- C8H14N4O4 [#2]: r2SCAN meta-GGA electronic band gap at the r2SCAN level without SOC 3.20 eV
- Sr2CdIrO6 [P21/c]: r2SCAN meta-GGA calculated band-gap energy 0.87 eV
- barium calcium osmium oxide (Ba2CaOs3O12) [#5]: r2SCAN meta-GGA hole effective mass at 27 degrees from the direction perpendicular to the ab plane 1.6 mₑ, mh* (∥ b) 3.4 mₑ, hole mass mh at 7 degrees from [10−1] 8.3 mₑ
- O0.6667Sn0.3333 glass, substitutional Al impurity at the Sn site: HSE06 hybrid DFT (remark: this method failed its lab check; a learned potential made the glass) standard deviation of the (0/-1) trap level above EV among sites 0.27 eV
- NbW7 [P4/mmm]: r2SCAN meta-GGA Nb 4d projected DOS at the Fermi level (states/eV per Nb atom) 0.28, W 5d projected DOS at the Fermi level (states/eV per W atom) 0.26
- Hg2SnSiAs4 [I-4]: r2SCAN meta-GGA lowest optical-branch frequency at the BZ center (negative for an imaginary mode) 24.07 cm⁻¹
- HfPt6Zn intermetallic [#123]: r2SCAN meta-GGA ⟨V_Bader⟩(Hf) 11.1 Å^3, ⟨V_Bader⟩(Pt) 17.0 Å^3, ⟨V_Bader⟩(Zn) 10.1 Å^3
- niobium rhodium boride (NbRhB3) [#63]: r2SCAN meta-GGA unscreened Drude plasma energy 4.29 eV, smallest principal Drude plasma energy ħω_p 3.45 eV, lowest plasmon frequency 22.82 eV, solar absorptance αs (opaque) 42 %, visible light transmittance of a 10 nm film 18 %, bandwidth of hyperbolic dispersion 0.00 eV
- FeOCl-type titanium nitride bromide, H interstitial defect: r2SCAN+rVV10 with HSE06 band edges charge-state transition level (+/0) under the CBM 0.01 eV
- Ca12Be17O29 [F-43m], at 300 K: r2SCAN meta-GGA frequency at 50% cumulative lattice thermal conductivity 77 cm⁻¹, frequency at 90% cumulative lattice thermal conductivity 149 cm⁻¹
- alpha-quartz silicon dioxide, complex of a F interstitial defect and a substitutional Al impurity at the Si site: HSE06 hybrid DFT (remark: Al_Si–F_i can rearrange into a lower defect; shallow levels aren't counted) most positive stable charge state 1 e, most negative thermodynamically stable charge state -2 e
- ordered MgIn2Se0.5S3.5 [#8]: an optimally tuned hybrid (PBE-based) optimally tuned αSR 30.1 %, quadratic spread of the Wannier function used to tune the functional 1.97 Å²
- NiAl(110) on a PdCoO2(01−12) (delafossite structure) substrate: r2SCAN+rVV10 (remark: this method failed its lab check) separation work 2.31 J m⁻², work of adhesion (capped at twice the metal surface energy) 2.31 J m⁻², contact angle θ 81 °
- La5Pd2Ga [I4/mcm]: r2SCAN meta-GGA ρλ figure of merit along the worst transport axis 52.5 ×10⁻¹⁶ Ω m²
- chromium hafnium niobium oxide (CrHfNbO6) [#102]: r2SCAN+U and HSE06 frequency of the highest polar LO mode 794 cm⁻¹
- BaZnO2(01-12)/ZnGeAs2(101): r2SCAN+rVV10 ideal work of separation (W_sep) 1.09 J m⁻², d_min (film–substrate) 1.84 Å, interface dipole -2.14 eV